When electrons in LaAsS in #62 is calculated with HSE06 with spin–orbit coupling, the absolute Seebeck coefficient S(T = 600 K) at doping level N = 1e+18 cm⁻³ is -42 μV/K, the absolute Seebeck coefficient S(T = 600 K) at doping level N = 1e+19 cm⁻³ is -124 μV/K and the absolute Seebeck coefficient S(T = 600 K) at doping level N = 1e+20 cm⁻³ is -76 μV/K. When electrons in calcium oxalate in #53 is calculated with r2SCAN with spin–orbit coupling, the absolute Seebeck coefficient S(T = 600 K) at doping level N = 1e+18 cm⁻³ is -779 μV/K, the absolute Seebeck coefficient S(T = 600 K) at doping level N = 1e+19 cm⁻³ is -580 μV/K, the absolute Seebeck coefficient S(T = 600 K) at doping level N = 1e+20 cm⁻³ is -382 μV/K and the absolute Seebeck coefficient S(T = 600 K) at doping level N = 1e+21 cm⁻³ is -180 μV/K. When electrons in RbZn2(BO3)Cl2 in R32 is calculated with HSE06 with spin–orbit coupling, the absolute Seebeck coefficient S(T = 600 K) at doping level N = 1e+18 cm⁻³ is -490 μV/K, the absolute Seebeck coefficient S(T = 600 K) at doping level N = 1e+19 cm⁻³ is -295 μV/K and the absolute Seebeck coefficient S(T = 600 K) at doping level N = 1e+20 cm⁻³ is -122 μV/K. We ran r2SCAN with spin–orbit coupling on holes in CaV2O2F8 in #12 and found that its absolute Seebeck coefficient S(T = 600 K) at doping level N = 1e+18 cm⁻³ is 829 μV/K, its absolute Seebeck coefficient S(T = 600 K) at doping level N = 1e+19 cm⁻³ is 631 μV/K, its absolute Seebeck coefficient S(T = 600 K) at doping level N = 1e+20 cm⁻³ is 433 μV/K and its absolute Seebeck coefficient S(T = 600 K) at doping level N = 1e+21 cm⁻³ is 237 μV/K. When electrons in Hf3SiO8 in I-42m is calculated with HSE06 with spin–orbit coupling, the absolute Seebeck coefficient S(T = 600 K) at doping level N = 1e+18 cm⁻³ is -753 μV/K, the absolute Seebeck coefficient S(T = 600 K) at doping level N = 1e+19 cm⁻³ is -555 μV/K, the absolute Seebeck coefficient S(T = 600 K) at doping level N = 1e+20 cm⁻³ is -360 μV/K and the absolute Seebeck coefficient S(T = 600 K) at doping level N = 1e+21 cm⁻³ is -181 μV/K. We ran r2SCAN with spin–orbit coupling on electrons in Sr3Hf2TiO9 in #164 and found that its absolute Seebeck coefficient S(T = 600 K) at doping level N = 1e+18 cm⁻³ is -709 μV/K, its absolute Seebeck coefficient S(T = 600 K) at doping level N = 1e+19 cm⁻³ is -511 μV/K, its absolute Seebeck coefficient S(T = 600 K) at doping level N = 1e+20 cm⁻³ is -317 μV/K and its absolute Seebeck coefficient S(T = 600 K) at doping level N = 1e+21 cm⁻³ is -146 μV/K. We ran r2SCAN with spin–orbit coupling on electrons in In2AlP3 in #119 and found that its absolute Seebeck coefficient S(T = 600 K) at doping level N = 1e+18 cm⁻³ is -475 μV/K, its absolute Seebeck coefficient S(T = 600 K) at doping level N = 1e+19 cm⁻³ is -300 μV/K, its absolute Seebeck coefficient S(T = 600 K) at doping level N = 1e+20 cm⁻³ is -175 μV/K and its absolute Seebeck coefficient S(T = 600 K) at doping level N = 1e+21 cm⁻³ is -87 μV/K. We ran r2SCAN with spin–orbit coupling on electrons in BiGa2OF7 in #44 and found that its absolute Seebeck coefficient S(T = 600 K) at doping level N = 1e+18 cm⁻³ is -754 μV/K, its absolute Seebeck coefficient S(T = 600 K) at doping level N = 1e+19 cm⁻³ is -556 μV/K, its absolute Seebeck coefficient S(T = 600 K) at doping level N = 1e+20 cm⁻³ is -359 μV/K and its absolute Seebeck coefficient S(T = 600 K) at doping level N = 1e+21 cm⁻³ is -168 μV/K. When holes in YbMg2Sb2 in #164 is calculated with HSE06 with spin–orbit coupling, the absolute Seebeck coefficient S(T = 600 K) at doping level N = 1e+18 cm⁻³ is 452 μV/K, the absolute Seebeck coefficient S(T = 600 K) at doping level N = 1e+19 cm⁻³ is 274 μV/K, the absolute Seebeck coefficient S(T = 600 K) at doping level N = 1e+20 cm⁻³ is 138 μV/K and the absolute Seebeck coefficient S(T = 600 K) at doping level N = 1e+21 cm⁻³ is 71 μV/K. We ran HSE06 with spin–orbit coupling on holes in YTa3O9 in #11 and found that its absolute Seebeck coefficient S(T = 600 K) at doping level N = 1e+18 cm⁻³ is 804 μV/K, its absolute Seebeck coefficient S(T = 600 K) at doping level N = 1e+19 cm⁻³ is 605 μV/K, its absolute Seebeck coefficient S(T = 600 K) at doping level N = 1e+20 cm⁻³ is 407 μV/K and its absolute Seebeck coefficient S(T = 600 K) at doping level N = 1e+21 cm⁻³ is 210 μV/K. When holes in PrBi in Fm-3m is calculated with hybrid DFT (HSE06), the absolute Seebeck coefficient S(T = 600 K) at doping level N = 1e+18 cm⁻³ is -7 μV/K, the absolute Seebeck coefficient S(T = 600 K) at doping level N = 1e+19 cm⁻³ is -7 μV/K, the absolute Seebeck coefficient S(T = 600 K) at doping level N = 1e+20 cm⁻³ is -5 μV/K and the absolute Seebeck coefficient S(T = 600 K) at doping level N = 1e+21 cm⁻³ is 14 μV/K. We ran HSE06 with spin–orbit coupling on holes in AgInTeSe in #24 and found that its absolute Seebeck coefficient S(T = 600 K) at doping level N = 1e+18 cm⁻³ is 575 μV/K, its absolute Seebeck coefficient S(T = 600 K) at doping level N = 1e+19 cm⁻³ is 379 μV/K, its absolute Seebeck coefficient S(T = 600 K) at doping level N = 1e+20 cm⁻³ is 196 μV/K and its absolute Seebeck coefficient S(T = 600 K) at doping level N = 1e+21 cm⁻³ is 73 μV/K.